When YB$_{6}$ (Pm$\bar{3}$m, No. 221) is calculated with B3LYP, the unit cell volume is 68.81 Å³, the number of atoms in the cell is 7 and the volume per atom is 9.830 Å³. We ran PET-MAD-S 1.6 (machine-learned potential) on GeSi$_{9}$C$_{2}$ (P3m1, No. 156) and found that its cell volume is 205.1 Å³ and its number of formula units Z is 1. We ran GGA-PBE on ScRuZn$_{2}$ (Fm$\bar{3}$m, No. 225) and found that its volume of the unit cell (16 atoms) is 248.4 Å³. When Ga$_{2}$AlAs$_{2}$Sb (I$\bar{4}$m2, No. 119) is calculated with MACE-MPA-0 (machine-learned potential), the unit cell volume is 305.3 Å³ and the number of atoms in the cell is 12. When wurtzite ZnS (P6$_{3}$mc, No. 186) is calculated with RPBE, the unit-cell volume is 83.68 Å³ and the number of formula units Z is 2. We ran r²SCAN on Ag$_{2}$CaCl$_{4}$ (C2/m, No. 12) and found that its conventional cell volume is 362.9 Å³ and its number of atoms in the cell is 14. When VTaC$_{2}$ (R$\bar{3}$m, No. 166) is calculated with PET-OMat-S (machine-learned potential), the volume of the conventional unit cell (hexagonal axes) is 122.3 Å³, the number of atoms in the cell is 12 and the volume per atom is 10.19 Å³. When Sc2SnTe (C2/m) is calculated with PET-OMAD-S (machine-learned potential), the unit-cell volume (Z = 2) is 196.9 Å³. We ran optB88-vdW on CsPdBr3 (C2/m) and found that its unit cell volume (20 atoms) is 710.1 Å³ and its volume per atom is 35.50 Å³. When Ca2BiTaO6 (Fm-3m) is calculated with GGA-PBEsol, the cell volume V is 600.6 Å³ and the number of formula units Z is 4. We ran r2SCAN+D3(BJ) on In$_{2}$Ga$_{4}$Te$_{3}$S$_{3}$ (Cm, No. 8) and found that its unit cell volume (Z = 2) is 648.2 Å³ and its volume per atom is 27.01 Å³. We ran GGA-PBEsol on Cd$_{4}$HgSTe$_{4}$ (R3m, No. 160) and found that its volume of the conventional unit cell (hexagonal axes) is 966.7 Å³ and its number of formula units Z is 3. When AlBO$_{3}$ (C2/c, No. 15) is calculated with r²SCAN, the conventional cell volume is 299.2 Å³ and the number of atoms in the cell is 40. We ran GGA-PBE on HfGeO4 (I41/a) and found that its unit cell volume is 251.9 Å³ and its number of atoms in the cell is 24. When Na$_{2}$S$_{2}$ (Immm, No. 71) is calculated with r²SCAN, the cell volume V (8 atoms) is 186.9 Å³. When ordered In$_{2}$S$_{2}$Te$_{0.5}$Se$_{0.5}$ (Imm2, No. 44) is calculated with rMS-RPBEl, the volume of the unit cell (20 atoms) is 674.7 Å³.